With r2SCAN+U+rVV10, we obtain for FeTiF8 [P-1] a unit-cell volume (Z = 1) of 122.4 Å³.